Calculations on chalcopyrite AgAlSe₂ in #122 with r²SCAN yield a Vzz(Se) of -11.2 ×10²¹ V/m² and a selenium electric field gradient (EFG) asymmetry parameter of 0.84.

With r2SCAN+rVV10, we obtain for GeTeCl in #2 a Vzz(Cl) of 17.4 ×10²¹ V/m², a chlorine electric field gradient (EFG) asymmetry parameter of 0.11, a size of the Cl NMR quadrupolar coupling CQ of 34.3 MHz and a highest Cl NQR frequency of 17.2 MHz.

With r2SCAN+rVV10, we obtain for AgInCr₄Te₈ in #216 a Vzz(Ag) of 0.00 ×10²¹ V/m², a Vzz(In) of 0.00 ×10²¹ V/m², a Vzz(Cr) of -1.19 ×10²¹ V/m², a chromium electric field gradient (EFG) asymmetry parameter of 0.00, a size of the Cr NMR quadrupolar coupling CQ of 4.31 MHz and a highest Cr NQR frequency of 2.16 MHz.

With r²SCAN, we obtain for Hf₃ZrC₂Sb₂ in #156 a Vzz(Zr) of 2.61 ×10²¹ V/m², a zirconium electric field gradient (EFG) asymmetry parameter of 0.00, a size of the Zr NMR quadrupolar coupling CQ of 11.1 MHz and a highest Zr NQR frequency of 3.34 MHz.

With r2SCAN+rVV10, we obtain for Ag₃ThBr₂Cl₆ in #12 a Vzz(Th) of 11.4 ×10²¹ V/m², a thorium electric field gradient (EFG) asymmetry parameter of 0.23, a size of the Th NMR quadrupolar coupling CQ of 855 MHz, a highest Th NQR frequency of 254 MHz, a Vzz(Br) of -31.4 ×10²¹ V/m² and a bromine electric field gradient (EFG) asymmetry parameter of 0.84.

Calculations on ScMg₄Zn₇ in #156 with r²SCAN yield a Vzz(Sc) of -0.29 ×10²¹ V/m², a scandium electric field gradient (EFG) asymmetry parameter of 0.00, a size of the Sc NMR quadrupolar coupling CQ of 1.55 MHz and a highest Sc NQR frequency of 0.332 MHz.

Calculations on BaSr₇MnTi₇O₂₄ in #160 with r2SCAN+U yield a Vzz(Ba) of -0.60 ×10²¹ V/m², a barium electric field gradient (EFG) asymmetry parameter of 0.00, a size of the Ba NMR quadrupolar coupling CQ of 3.43 MHz, a highest Ba NQR frequency of 1.71 MHz, a Vzz(Mn) of 0.101 ×10²¹ V/m² and a manganese electric field gradient (EFG) asymmetry parameter of 0.00.

Calculations on Pd₃CuZn₆ in #11 with r²SCAN yield a Vzz(Cu) of -1.22 ×10²¹ V/m², a copper electric field gradient (EFG) asymmetry parameter of 0.08, a size of the Cu NMR quadrupolar coupling CQ of 6.47 MHz and a highest Cu NQR frequency of 3.24 MHz.

With r²SCAN, we obtain for CoCu in R-3m a Vzz(Co) of 1.66 ×10²¹ V/m², a cobalt electric field gradient (EFG) asymmetry parameter of 0.00, a size of the Co NMR quadrupolar coupling CQ of 16.9 MHz, a highest Co NQR frequency of 3.62 MHz, a Vzz(Cu) of -0.33 ×10²¹ V/m² and a copper electric field gradient (EFG) asymmetry parameter of 0.00.

With r²SCAN, we obtain for CsGaHP₃O₁₀ in #13 a Vzz(Cs) of -10.2 ×10²¹ V/m², a cesium electric field gradient (EFG) asymmetry parameter of 0.55, a size of the Cs NMR quadrupolar coupling CQ of 0.849 MHz, a highest Cs NQR frequency of 0.176 MHz, a Vzz(Ga) of 1.93 ×10²¹ V/m² and a gallium electric field gradient (EFG) asymmetry parameter of 0.56.

With r2SCAN+rVV10, we obtain for LaSnS in #129 a Vzz(La) of 0.46 ×10²¹ V/m², a lanthanum electric field gradient (EFG) asymmetry parameter of 0.00, a size of the La NMR quadrupolar coupling CQ of 2.31 MHz, a highest La NQR frequency of 0.494 MHz, a Vzz(Sn) of -20.2 ×10²¹ V/m² and a tin electric field gradient (EFG) asymmetry parameter of 0.00.

Calculations on Ca₂FePt₂ in #71 with r²SCAN yield a Vzz(Ca) of -3.14 ×10²¹ V/m², a calcium electric field gradient (EFG) asymmetry parameter of 0.80, a size of the Ca NMR quadrupolar coupling CQ of 3.09 MHz, a highest Ca NQR frequency of 0.618 MHz and a Vzz(Fe) of -4.68 ×10²¹ V/m².

With r2SCAN+rVV10, we obtain for Cs2RbNbTe4 in I-42m a Vzz(Te) of 3.84 ×10²¹ V/m² and a tellurium electric field gradient (EFG) asymmetry parameter of 0.16.

Calculations on RaTiO₃ in #221 with r²SCAN yield a Vzz(Ra) of 0.00 ×10²¹ V/m², a Vzz(Ti) of 0.00 ×10²¹ V/m², a Vzz(O) of 3.73 ×10²¹ V/m², an oxygen electric field gradient (EFG) asymmetry parameter of 0.00, a size of the O NMR quadrupolar coupling CQ of 2.31 MHz and a highest O NQR frequency of 0.693 MHz.

With r2SCAN+rVV10, we obtain for In7AlP8 in F-43m a Vzz(Al) of 0.00 ×10²¹ V/m².

Calculations on Cu₅Al₂Si in #139 with r²SCAN yield a Vzz(Al) of 0.07 ×10²¹ V/m², an aluminum electric field gradient (EFG) asymmetry parameter of 0.00, a size of the Al NMR quadrupolar coupling CQ of 0.258 MHz, a highest Al NQR frequency of 0.077 MHz, a Vzz(Si) of 0.82 ×10²¹ V/m² and a silicon electric field gradient (EFG) asymmetry parameter of 0.00.

Calculations on C₁₁H₁₁F₃N₂O₃S in #2 with r2SCAN+rVV10 yield a Vzz(S) of 6.14 ×10²¹ V/m², a sulfur electric field gradient (EFG) asymmetry parameter of 0.63, a size of the S NMR quadrupolar coupling CQ of 10.3 MHz and a highest S NQR frequency of 5.48 MHz.

Calculations on MgNi4Sn5 in C2/m with r²SCAN yield a Vzz(Mg) of 2.04 ×10²¹ V/m², a magnesium electric field gradient (EFG) asymmetry parameter of 0.19, a size of the Mg NMR quadrupolar coupling CQ of 9.81 MHz and a highest Mg NQR frequency of 2.92 MHz.

Calculations on Ca₇SeBr₁₂ in #148 with r2SCAN+rVV10 yield a Vzz(Se) of -0.30 ×10²¹ V/m² and a selenium electric field gradient (EFG) asymmetry parameter of 0.00.

Calculations on Bi₂CuIrO₈ in #65 with r2SCAN+U yield a Vzz(Bi) of 20.9 ×10²¹ V/m², a bismuth electric field gradient (EFG) asymmetry parameter of 0.86, a size of the Bi NMR quadrupolar coupling CQ of 214 MHz, a highest Bi NQR frequency of 33.4 MHz, a Vzz(Cu) of 17.2 ×10²¹ V/m² and a copper electric field gradient (EFG) asymmetry parameter of 0.55.

Calculations on C₁₄H₁₉IN₂ in #2 with r2SCAN+rVV10 yield a Vzz(I) of 3.41 ×10²¹ V/m², an iodine electric field gradient (EFG) asymmetry parameter of 0.60, a size of the I NMR quadrupolar coupling CQ of 56.7 MHz and a highest I NQR frequency of 16.0 MHz.

Calculations on La₆Au₂NS in #14 with r2SCAN+rVV10 yield a Vzz(N) of 1.16 ×10²¹ V/m², a nitrogen electric field gradient (EFG) asymmetry parameter of 0.17, a size of the N NMR quadrupolar coupling CQ of 0.571 MHz, a highest N NQR frequency of 0.453 MHz, a Vzz(S) of -0.64 ×10²¹ V/m² and a sulfur electric field gradient (EFG) asymmetry parameter of 0.76.

With r2SCAN+rVV10, we obtain for CaCl₂·2H₂O in #60 a Vzz(Ca) of -3.48 ×10²¹ V/m², a calcium electric field gradient (EFG) asymmetry parameter of 0.35, a size of the Ca NMR quadrupolar coupling CQ of 3.43 MHz, a highest Ca NQR frequency of 0.726 MHz, a Vzz(O) of -14.7 ×10²¹ V/m² and an oxygen electric field gradient (EFG) asymmetry parameter of 0.75.

Calculations on Tl₂Ni₃F₈ in #12 with r2SCAN+U yield a Vzz(Tl) of -11.1 ×10²¹ V/m² and a thallium electric field gradient (EFG) asymmetry parameter of 0.16.

With r2SCAN+rVV10, we obtain for Sr₆P₂NS in #14 a Vzz(P) of -1.87 ×10²¹ V/m², a phosphorus electric field gradient (EFG) asymmetry parameter of 0.60, a Vzz(N) of -1.38 ×10²¹ V/m², a nitrogen electric field gradient (EFG) asymmetry parameter of 0.90, a size of the N NMR quadrupolar coupling CQ of 0.684 MHz and a highest N NQR frequency of 0.667 MHz.

With r²SCAN, we obtain for CaMnCoSi₂ in #119 a Vzz(Ca) of -1.24 ×10²¹ V/m², a calcium electric field gradient (EFG) asymmetry parameter of 0.00, a size of the Ca NMR quadrupolar coupling CQ of 1.23 MHz, a highest Ca NQR frequency of 0.263 MHz, a Vzz(Mn) of 0.87 ×10²¹ V/m² and a manganese electric field gradient (EFG) asymmetry parameter of 0.00.

Calculations on Nd₂ONCl in #156 with r²SCAN yield a Vzz(O) of -0.42 ×10²¹ V/m², an oxygen electric field gradient (EFG) asymmetry parameter of 0.00, a size of the O NMR quadrupolar coupling CQ of 0.263 MHz, a highest O NQR frequency of 0.079 MHz, a Vzz(N) of -0.74 ×10²¹ V/m² and a nitrogen electric field gradient (EFG) asymmetry parameter of 0.00.

With r²SCAN, we obtain for La₂Ni₃Si₂ in #12 a Vzz(La) of -21.7 ×10²¹ V/m², a lanthanum electric field gradient (EFG) asymmetry parameter of 0.72, a size of the La NMR quadrupolar coupling CQ of 108 MHz, a highest La NQR frequency of 21.9 MHz, a Vzz(Si) of -1.46 ×10²¹ V/m² and a silicon electric field gradient (EFG) asymmetry parameter of 0.84.

With r2SCAN+rVV10, we obtain for CsNaNpTe₃ in #11 a Vzz(Cs) of -2.83 ×10²¹ V/m², a cesium electric field gradient (EFG) asymmetry parameter of 0.51, a size of the Cs NMR quadrupolar coupling CQ of 0.234 MHz, a highest Cs NQR frequency of 0.049 MHz, a Vzz(Na) of 0.14 ×10²¹ V/m² and a sodium electric field gradient (EFG) asymmetry parameter of 0.76.

With r²SCAN, we obtain for SrTiO₃ in #148 a Vzz(Sr) of 1.02 ×10²¹ V/m², a strontium electric field gradient (EFG) asymmetry parameter of 0.00, a size of the Sr NMR quadrupolar coupling CQ of 7.49 MHz, a highest Sr NQR frequency of 1.25 MHz, a Vzz(Ti) of -0.131 ×10²¹ V/m² and a titanium electric field gradient (EFG) asymmetry parameter of 0.00.

With r2SCAN+rVV10, we obtain for FrHCl₂ in #71 a Vzz(Fr) of -5.38 ×10²¹ V/m², a francium electric field gradient (EFG) asymmetry parameter of 0.58, a Vzz(H) of 0.52 ×10²¹ V/m², a hydrogen electric field gradient (EFG) asymmetry parameter of 0.17, a size of the H NMR quadrupolar coupling CQ of 0.036 MHz and a highest H NQR frequency of 0.029 MHz.

Calculations on SrCa₂Pd in #62 with r²SCAN yield a Vzz(Sr) of -4.32 ×10²¹ V/m², a strontium electric field gradient (EFG) asymmetry parameter of 0.55, a size of the Sr NMR quadrupolar coupling CQ of 31.9 MHz, a highest Sr NQR frequency of 5.18 MHz, a Vzz(Ca) of 1.84 ×10²¹ V/m² and a calcium electric field gradient (EFG) asymmetry parameter of 0.57.